| Crystal | Space group | System | Method | Remark | Surface energy γ [J m⁻²] | measured |
|---|---|---|---|---|---|---|
| Ag3As4Ge5P2 | I-42m, tetragonal | (111) surface | r²SCAN | may be polar | 0.81 | - |
| B2TaTi | Pmc21, orthorhombic | (102) surface | PBEsol | - | 3.43 | - |
| Mo3Se3Tl | P63/m, hexagonal | (21-30) surface, top layer Se, then a half layer of Mo2Se4, Tl, 2 Mo, Se and 2 Mo | r²SCAN | - | 0.17 | - |
| IrY3 | Pnma, orthorhombic | (001) surface, top layer Ir, then Y | r²SCAN | - | 1.28 | - |
| RhSb2 | P21/c, monoclinic | (11-1) surface | r²SCAN | - | 1.16 | - |
| TiPtGa | P63/mmc | (10-12) surface, ending in PtGa over 2 Ti | r²SCAN | - | 1.60 | - |
| Cs8Cu16Se32V7W | P1, triclinic | (001) surface | r²SCAN+rVV10 | - | 0.60 | - |
| As4S3Se3 | P31m, trigonal | (11-20) surface | r²SCAN+rVV10 | - | 0.31 | - |
| Mn4ScTi | R3m, rhombohedral | (01-15) surface | r²SCAN | - | 1.84 | - |
| MAX-phase CGaTi2 | - | (0001) surface | r²SCAN | - | 2.27 | - |
| half-Heusler HfIrSb | - | (110) surface, top layer HfIrSb, then HfIrSb | r²SCAN | - | 1.80 | - |
| SeZn | P42/mnm, tetragonal | (110) surface, 12.1 Å film | Stillinger-Weber (force field) | doubtful: the cell's symmetry or starting geometry may have kept it from a lower structure | 0.94 | SeZn (F-43m): surface energy = 0.6 J/m² ((110) face, fracture energy, fracture experiments) |
| Ni5Ta | Cmmm, orthorhombic | (151) surface, no spin | r²SCAN+rVV10 | - | 2.91 | - |
| Hf2PdTc | Fm-3m, cubic | (331) surface | r²SCAN+rVV10 | - | 2.46 | - |
| GaHf4Ni | P4/mcc, tetragonal | (332) surface | r²SCAN | - | 2.03 | - |
| GaAl2N3 | I-4m2 | (100) surface | r²SCAN | - | 2.35 | - |
| O3PbSn | R-3, rhombohedral | (11-20) surface, 5.5 Å film | HSE12s+SOC | doubtful: it includes the strain energy of another functional's geometry | 0.73 | - |
| Hf2ScZr4 | R-3m, rhombohedral | (11-20) surface, 6.4 Å film | r²SCAN | - | 1.73 | - |
| BaO4Sr3 | Pm-3m, cubic | (310) surface | r²SCAN | - | 0.70 | - |
| La4HfAs5 | I4 | (110) surface, 13.3 Å film | HSE06 | doubtful: it includes the strain energy of another functional's geometry | 0.95 | - |
| Ba2CsO8TlV2 | P21, monoclinic | (111) surface | r²SCAN | - | 0.45 | - |
| CW2 | P-31m, trigonal | (11-20) surface, 10.4 Å film | HSE06 | doubtful: it includes the strain energy of another functional's geometry | 3.59 | - |
| CdPo | Pnnm, orthorhombic | (100) surface | r²SCAN | - | 0.14 | - |
| Ge4Sb2Sn3Te10Zn11 | P3m1, trigonal | (01-11) surface | r²SCAN+rVV10 | - | 0.72 | - |